DFT results

We ran DFT-PBEsol on Ta3Rh5 intermetallic (space group Cmmm, No. 65) (remark: without LO-TO splitting) and found that its ω_max(Γ) is 214 1/cm.

We ran DFT-r2SCAN on Gd3GaO6 (space group Cmc21) (remark: without LO-TO splitting) and found that its ω_max(Γ) is 664 1/cm.

We ran DFT-HSE06 on La2GaTe (lanthanum gallium telluride) (space group P4/mmm, No. 123) (remark: without LO-TO splitting) and found that its ω_max(Γ) is 158 1/cm.

We ran DFT-PBEsol on Ti4LiAg intermetallic (space group P4/mmm, No. 123) (remark: without LO-TO splitting) and found that its ω_max(Γ) is 323 1/cm.